Formula & Symmetry & System & Functional & Remark & Result \\
\hline
Ba$_{2}$SrAg & Pnma, no. 62 & - & MS-PBEl & doubtful: it includes the strain energy of another functional's geometry & enthalpy of formation -0.14 eV atom⁻¹ \\
Zn$_{4}$AsNCl$_{2}$ & I$\bar{4}$, no. 82 & - & r2SCAN & - & hull distance 46 meV/atom; cohesive energy (E$_{coh}$) 2.62 eV atom⁻¹; mass density 4.42 g/cc \\
calcium scandium oxide & Fd$\bar{3}$m, no. 227 & free holes & r²SCAN+SOC & - & S at carrier concentration 1e+18 cm⁻³ and T = 300 K 750 uV/K; S at carrier concentration 1e+19 cm⁻³ and T = 300 K 552 uV/K; S at carrier concentration 1e+20 cm⁻³ and T = 300 K 355 uV/K; S at carrier concentration 1e+21 cm⁻³ and T = 300 K 169 uV/K \\
ordered Hg$_{0.8}$Zn$_{0.2}$Se$_{0.4}$Te$_{0.6}$ & R3m, no. 160 & ε$_{biax}$ = -1% in the (11$\bar{2}$0) plane & Stillinger-Weber (force field) & - & min. optical phonon freq. at Γ (imag. as negative) 23.78 cm⁻¹ \\
(001)-oriented BaCdSb$_{2}$ surface & I4/mmm, no. 139 & half a layer of Ba termination above Sb and, on the other side, half a layer of Ba termination above 2 Sb & r²SCAN+rVV10 & - & averaged surface energy E$_{surf}$ 0.76 J m-2; tensile surface stress averaged over both faces and all in-plane directions -0.6 N/m \\
CsAgRuCl$_{6}$ & P312, no. 149 & - & r²SCAN+rVV10 & - & net magnetization 0.22 μB per atom \\
Sc$_{2}$MgFeC & P4/mmm, no. 123 & - & r2SCAN & - & size of the Mg NMR quadrupolar coupling C$_{Q}$ 3.58 MHz; frequency of the uppermost Mg NQR line 1.07 MHz; principal component of the electric field gradient at the iron site -8.41 ×10²¹ V/m²; EFG asymmetry parameter η at the Fe site 0.00; principal component of the electric field gradient at the carbon site -1.84 ×10²¹ V/m²; EFG asymmetry parameter η at the C site 0.00 \\
geversite (platinum diantimonide) & - & - & r²SCAN+SOC & The undoped crystal's own electrons and holes change the coefficient by 10 μV/K or more up to 10¹⁹ per cm³ at 300 K, up to 10²⁰ at 600 K and up to 10²⁰ at 900 K, and the second set's often at heavier doping and lower temperature too. Those values hang on the gap, and on giving electrons and holes the same relaxation time. HSE06 gives these bands a gap of 0.11 eV & intrinsic carrier conc. (T = 300 K) 9e+18 cm⁻³; intrinsic carrier conc. (T = 600 K) 4.8e+19 cm⁻³; intrinsic carrier conc. (T = 900 K) 1.2e+20 cm⁻³ \\
rock-salt calcia & Fm$\bar{3}$m, no. 225 & H interstitial, at the defect's most favorable μ limit & r²SCAN with HSE06 band edges & - & defect formation energy of the +1 charge state for E$_{F}$ at the valence band edge -0.94 eV; defect formation energy of the 0 charge state for E$_{F}$ at the valence band edge 3.54 eV; defect formation energy of the -1 charge state for E$_{F}$ at the valence band edge 6.34 eV \\
RbAgVTe$_{3}$ & P2$_{1}$/m, no. 11 & - & r²SCAN+rVV10 & - & mean Bader effective charge Q$_{B}$ of Rb 0.78 e; mean Bader effective charge Q$_{B}$ of Ag 0.05 e; mean Bader effective charge Q$_{B}$ of V 1.20 e; mean Bader effective charge Q$_{B}$ of Te -0.68 e \\
CrTi3Te8 & R-3m & - & r²SCAN+rVV10 & - & Te 5p electron count per atom (filled states) 4.4; Te 5p-band center vs. E$_{F}$ (occupied states) -2.56 eV \\
ordered Cd$_{0.75}$Hg$_{0.25}$Te & R3m, no. 160 & uniaxial strain ∥ [1$\bar{1}$00]: +2.25% & r2SCAN & - & min. optical phonon freq. at Γ (imag. as negative) 19.36 cm⁻¹ \\
P6$_{3}$/mmc lanthanum (0001)/P$\bar{4}$m2 InGaP$_{2}$ (112) [zincblende (110)] & - & - & r²SCAN+rVV10 with HSE06 band edges & this method failed a lab check: a barrier's change between two metals on one substrate & n-type Schottky barrier 0.66 eV; p-type Schottky barrier 1.12 eV \\
Ca$_{5}$Al$_{5}$Sn & P$\bar{6}$m2, no. 187 & - & r2SCAN & - & volume-normalised absorption cross-section of a small spherical particle in water over 400–700 nm 16 μm²/μm³; volume-normalised absorption cross-section of a small spherical particle in water over 700–1350 nm 4.8 μm²/μm³ \\
Co$_{5}$Pt & Cmmm, no. 65 & - & TM & - & net magnetization 1.51 μB per atom \\
SmMgAu & P$\bar{6}$2m, no. 189 & - & r2SCAN & - & enthalpy of formation -0.72 eV atom⁻¹ \\
CaAl$_{2}$Sb$_{2}$O$_{7}$ & R32, no. 155 & evaluated at temperature T = 600 K & r2SCAN & - & median mean free path of heat carriers 14 nm; thermal-conductivity-weighted median phonon group velocity 2.7 km s⁻¹; thermal-conductivity-weighted median phonon lifetime 5.4 ps \\
Sr$_{6}$Co$_{3}$FeO$_{12}$ & C2, no. 5 & - & r²SCAN+U shifted to the HSE06 gap & - & calculated absorption onset relative to the band gap 0.17 eV; E$_{onset}$ (direct absorption, α = 10/μm) 3.00 eV; direct-transition absorption coefficient α(589 nm) 0.00 per μm; ideal PCE at 0.5 μm absorber thickness (direct transitions only) 6.0 % \\
monoclinic Ac$_{2}$Rb$_{3}$Se$_{6}$U & No. 12 & - & r²SCAN+rVV10 & - & mean atomic volume 34.8 Å^3/atom \\
Fr$_{2}$Li$_{2}$P$_{2}$S$_{6}$ & C2/m, no. 12 & - & r²SCAN+rVV10 shifted to the HSE06 gap & - & n$_{∞}$ 2.00; high-frequency relative permittivity 4.00; real part of the complex refractive index at 589 nm 2.06; double refraction at long wavelengths 0.097; 589 nm birefringence 0.104; Abbe number V$_{d}$ 22 \\
DyPdSb & P6$_{3}$mc, no. 186 & - & r2SCAN & - & elastic constant C$_{11}$ 165 GPa; elastic constant C$_{12}$ 96.2 GPa; elastic constant C$_{13}$ 53.0 GPa; elastic constant C$_{33}$ 133 GPa; elastic constant C$_{44}$ 55.5 GPa \\
MnGe$_{2}$F$_{6}$ & P2$_{1}$/c, no. 14 & evaluated at temperature T = 300 K & r²SCAN+U & - & single-grain lattice thermal conductivity κ$_{l}$ (a axis, 100 nm grain) 0.95 W/(m·K); lattice thermal conductivity along the b axis within a single 100 nm grain 0.63 W/(m·K); c-axis lattice thermal conductivity of a single 100 nm grain 1.3 W/(m·K) \\
Ca$_{2}$SnS & R$\bar{3}$m, no. 166 & - & r²SCAN+rVV10 & - & incompressibility 48 GPa \\
CoPd$_{8}$Zn$_{2}$ & C2/m, no. 12 & - & r2SCAN & - & electronic density of states at the Fermi level N(E$_{F}$) 0.60 per eV per atom \\